Simulation summary

[GGA-PBEsol] PtCu2 (space group P-3m1): volume of the unit cell = 38.47 Å³, number of atoms in the cell = 3
[revTPSS] pyrochlore Zr2Nd2O7: unit-cell volume (88 atoms) = 1228 Å³, volume per atom = 13.95 Å³
[PW91] CuInO (space group Cmme): unit cell volume = 216.4 Å³, number of formula units Z = 4
[MACE-MPA-0 (machine-learned potential)] MoWGe2 (space group P-3m1): conventional cell volume = 62.98 Å³, number of formula units Z = 1
[r2SCAN-L] Zn5Sc (space group F-43m): cell volume V (Z = 4) = 382.6 Å³
[r2SCAN+rVV10] NiGaAlS4 (space group P4122): cell volume = 487.5 Å³, number of atoms in the cell = 28
[WC] half-Heusler BiCoZr: cell volume V = 232.2 Å³, number of atoms in the cell = 12, volume per atom = 19.35 Å³
[r²SCAN] NbMgNa3O5 (space group C2/m): volume of the unit cell = 450.4 Å³, number of atoms in the cell = 40, volume per atom = 11.26 Å³
[PET-OMat-S (machine-learned potential)] AgCu2Sn (space group P-6m2): cell volume V (4 atoms) = 68.25 Å³
[PET-OMAD-S (machine-learned potential)] AgCu2Pt (space group P-6m2): cell volume = 55.10 Å³, number of formula units Z = 1, volume per atom = 13.78 Å³
[r²SCAN] Al3Mo2Sr3 (space group Cmcm): unit-cell volume = 946.6 Å³, number of atoms in the cell = 32
[vdW-DF-cx] MoWSe4 (space group P-6m2): cell volume V (6 atoms) = 124.2 Å³, volume per atom = 20.70 Å³
[r²SCAN] Al3Ir3Ti2HfMg3 (space group Imm2): cell volume V = 370.8 Å³, number of formula units Z = 2, volume per atom = 15.45 Å³
[EAM (force field)] Mo3Ag (space group R-3m): unit-cell volume (hexagonal axes) = 196.3 Å³, number of formula units Z = 3
[r2SCAN+SOC] Ta2GeC (space group P6_3/mmc): unit cell volume = 113.1 Å³, number of formula units Z = 2
[r2SCAN+rVV10] SnAgNaI4 (space group Imma): unit-cell volume (28 atoms) = 1048 Å³